First-principles data

monoclinic BaAgBiTe3 [#11] by DFT (PBEsol) => unit cell volume 399.2 Å³, number of atoms in the cell 12
MgY2Cd4 [C2/m] by DFT (PBEsol) => unit cell volume 327.6 Å³, number of atoms in the cell 14, volume per atom 23.40 Å³
rhombohedral YFe7Co3 [#167] by DFT (PBE) => unit cell volume (hexagonal axes, Z = 6) 898.3 Å³
monoclinic Al3Ga5As8 [#8] by DFT-LDA => unit cell volume (32 atoms) 712.1 Å³
C15 YIr2 [Fd-3m] by DFT (PBEsol) => unit cell volume (24 atoms) 420.8 Å³
tetragonal Pt6AuAl [#123] by r2SCAN meta-GGA => unit cell volume (Z = 1) 122.2 Å³
wurtzite CdO [P63mc] by r2SCAN meta-GGA => unit cell volume 65.00 Å³, number of formula units Z 2
triclinic Mg2MnAs2O8 [#2] by PET-OMat-S (machine-learned potential) => unit cell volume (13 atoms) 169.5 Å³